Formula, Symmetry, System, Method, Remark, Result
ordered GaP0.25As0.5Sb0.25, "Amm2, orthorhombic", "neutral missing antimony atom, supercell of 32 atoms", HSE06, "doubtful: the k-mesh, or the interpolation on it, may be too coarse", net spin moment of the cell 0.250 μB
BaPaNbO6, "P-31c, trigonal", -, r2SCAN, -, r2SCAN gap without the coupling 3.78 eV
C8H10FeO4, "P-1, triclinic", -, r²SCAN+rVV10, -, net moment 0.00 μB per atom
InAl2As3, "Imm2, orthorhombic", "(001) in-plane biaxial strain of -3.6%, no out-of-plane cell relaxation", r2SCAN, -, mean distance to the nearest neighbour 2.423 Å; shortest distance from As to its first shell of neighbours 2.391 Å; longest distance from As to its first shell of neighbours 2.582 Å
Cr2As, "P-62m, hexagonal", -, r2SCAN, -, nearest neighbours (Cr–As) 2.48 Å
Ta0.7Si0.3O2.35/InGaAs2, -, -, dielectric-dependent PBE0, a learned potential made the glass; this method failed its lab check, computed insulator gap 6.186 eV
AmMoN3, "C2/c, monoclinic", -, r2SCAN, -, volume 15.2 Å³ per atom
Sc5Pd4Zn, "P4/mmm, tetragonal", -, r2SCAN, -, mean Bader basin volume (Sc) 11.1 Å³; mean Bader basin volume (Pd) 25.1 Å³; mean Bader basin volume (Zn) 23.4 Å³
Zn3SbBr3, "Pm, monoclinic", -, rev-vdW-DF2, -, volume 30.5 Å³ per atom
ZnInGaSe2S2, C2, -, r2SCAN, -, elastic constant (C11) 80.9 GPa; elastic constant (C12) 34.4 GPa; elastic constant (C13) 13.0 GPa; elastic constant (C22) 61.4 GPa; elastic constant (C23) 34.5 GPa; elastic constant (C33) 71.9 GPa
YNi2Cu3, "P6/mmm, hexagonal", -, r2SCAN, -, colour CIELAB (L*) 81; colour CIELAB (a*) -2; colour CIELAB (b*) 0.00; colour CIELAB (C*) 2
Fe2RuIr9, "P4/mmm, tetragonal", -, r²SCAN + spin-orbit coupling, -, "orbital moments (spins along a, Fe) 0.073 μB; orbital moments (spins along c, Fe) 0.085 μB"